Simulation summary

Calculations on hexagonal Y3PdAg2In3 (space group P-62m, No. 189) with DFT-r2SCAN yield a bulk modulus B_0 of 84 GPa.

With DFT-r2SCAN, we obtain for tetragonal SrMg2PtSn (space group I4mm, No. 107) an electric field gradient (EFG) V_zz at strontium nuclei of 5.24 ×10²¹ V/m², a quadrupole asymmetry parameter for strontium of 0.00, a magnitude of C_Q(Sr) of 38.6 MHz, a highest-frequency Sr NQR line of 6.44 MHz, an electric field gradient (EFG) V_zz at magnesium nuclei of -1.17 ×10²¹ V/m² and a quadrupole asymmetry parameter for magnesium of 0.02.

Calculations on tetragonal TiTaCo2Ir2Zn2 (space group P-4m2, No. 115) with DFT-r2SCAN yield a shortest Co–Zn bond length of 2.60 Å, a shortest Ir–Zn bond length of 2.60 Å, a shortest Ti–Co bond length of 2.60 Å, a shortest Ti–Ir bond length of 2.60 Å and a shortest Ta–Ir bond length of 2.62 Å.

Calculations on LiBSe2 (space group I-42d) (at 4.5 GPa) with r2SCAN0 yield a calculated E_g (direct) of 3.424 eV.

Calculations on amorphous Ti7.4Ta7.1Te17.7O67.8 with r2SCAN+rVV10 (remark: a learned potential made the glass; this method failed its lab check; its conductivities tend to be low) yield a harmonic Allen-Feldman heat conductivity at 300 K of 0.602 W/(m·K) and a D_th at 300 K of 0.280 mm²/s.

With DFT-HSE06, we obtain for RhTaO4 (space group Cmmm) a calculated E_g (direct) of 1.21 eV and a calculated E_g (with SOC) of 1.27 eV.

With HSE06 with r2SCAN's spin-orbit shift, we obtain for LaOBr on SiH a calculated E_g(bottom layer) of 2.91 eV and a calculated E_g(top layer) of 5.54 eV.

Calculations on hollandite KIr4O8 (space group I4/m, No. 87) with DFT-r2SCAN yield a volume scaling exponent of the magnetic moment of 0.02 and an incompressibility K of 142 GPa.

Calculations on rhombohedral Ba2RhPd (space group R3m, No. 160) (uniaxially strained by +1.5% along [1-100]) with PET-OMAD-S (machine-learned potential) yield an atomic volume of 37.2 Å³ per atom.

Calculations on monoclinic CrV2O5 (space group Cc, No. 9) with r2SCAN+U yield a net magnetic moment μ of 0.75 μB/atom.

With DFT-r2SCAN, we obtain for rhombohedral aluminium nitride (space group R-3, No. 148) a ΔE_f of -1.41 eV per atom. In experiments on AlN (P63mc), the formation enthalpy is -75 kcal/mol, or -1.63 eV/atom (298 K).

With DFT-PBEsol, we obtain for monoclinic HfPt3Si4 (space group Pm, No. 6) a mean density of states in a window of roughly ±0.2 eV centred on E_F of 0.345 states/eV per atom.

With DFT-r2SCAN, we obtain for N 1s core-level photoemission in rock salt yttrium mononitride (reference: TiN, in space group 225) a core-level binding energy referenced to the VBM of 394.64 eV, a ΔBE of -2.53 eV, an initial-state contribution to the binding energy shift of -2.84 eV and a screening correction to the initial-state core-level shift of 0.31 eV.

With r2SCAN+rVV10, we obtain for rhombohedral Y8GaGe3Te4 (space group R-3m, No. 166) an average partial charge on yttrium by Bader partitioning of 1.71 e, an average partial charge on gallium by Bader partitioning of -1.88 e, an average partial charge on germanium by Bader partitioning of -2.07 e and an average partial charge on tellurium by Bader partitioning of -1.39 e.

Calculations on TmTl (110) grown on germanium monosulfide (001) with r2SCAN+rVV10 yield a minimum distance across the interface d_min of 2.61 Å and an interfacial dipole of -0.349 eV.

Calculations on InGaAlN3 (space group P3m1) with PET-MAD-S 1.6+D3(BJ) (machine-learned potential) yield a lowest optical phonon frequency at Γ (imaginary shown as negative) of 95.98 cm^-1, an orientation-averaged phonon thermal conductivity at 300 K of 70.19 W/(m·K), a lattice thermal conductivity perpendicular to the c axis at 300 K of 82.02 W/(m·K), a c-axis component of the lattice thermal conductivity tensor at 300 K of 46.51 W/(m·K) and a mean phonon thermal conductivity κ_ph at 300 K, excluding phonon-isotope scattering of 72.20 W/(m·K).

Calculations on tetragonal In3P2As (space group I-4m2, No. 119) with DFT-PBEsol yield a modulus of rigidity (Hill average) of 30.25 GPa, a Young's modulus (Voigt–Reuss–Hill average) of 78.26 GPa, a c11 of 110.7 GPa, a c12 of 29.14 GPa and a c13 of 50.06 GPa.

Calculations on the beryllium/c-BN (001) interface with DFT-r2SCAN yield an interfacial energy σ of 2.16 J/m2.

With DFT-r2SCAN, we obtain for hexagonal SrPd6SiAs3 (space group P-6m2, No. 187) an unscreened free-carrier plasma energy ħω_p of 3.32 eV, a lowest bare plasma energy over all polarisations of 3.26 eV, a lowest plasmon excitation energy of 16.01 eV, a localized surface plasmon resonance quality factor −ε_1/ε_2 at 633 nm of 0.37, a solar energy absorption of an opaque layer of 40 % and a light transmittance τ_v of a 10 nm layer of 33 %.

With DFT-r2SCAN, we obtain for monoclinic HgSbTeI(010) (space group Cm, No. 8) (slab thickness = 10.6 Å) a surface electron affinity of 4.14 eV.

With r2SCAN+U, we obtain for Ag3Ni(PO4)2 (space group C2/m) a Drude plasma frequency of 1.27 eV, an rms band velocity at the Fermi level of 1.72 ×10⁵ m/s, a λ × ρ_0 of 55.4 ×10⁻¹⁶ Ω m², a lowest free-carrier plasma energy of 0.93 eV, a maximum plasma frequency of 1.62 eV and a product of resistivity and electron mean free path along the most favourable axis of 36.3 ×10⁻¹⁶ Ω m².

With r2SCAN+rVV10, we obtain for monoclinic Ag2ZnSiO4(10-1) (space group Pc, No. 7) a specific surface energy of 1.01 J/m2.

With r2SCAN shifted to the HSE06 gap, we obtain for monoclinic Li3SmHo2S6 (space group C2/m, No. 12) a refractive index at 589 nm normal to the ab plane of 2.37, a refractive index at 589 nm for light polarized along a of 2.49 and a real part of the refractive index for E ∥ b at 589 nm of 2.49.

With r2SCAN shifted to the HSE06 gap+SOC, we obtain for Cs2CeI2Br4 (space group I4/mmm) a calculated absorption onset relative to the band gap of 0.37 eV, a photon energy hν at the 10 per micron onset of direct absorption of 2.70 eV, a direct optical absorption coefficient α at λ = 589 nm of 0.41 per μm and an ideal solar conversion efficiency of a 0.5 micron thick PV cell without phonon-assisted absorption of 15.8 %.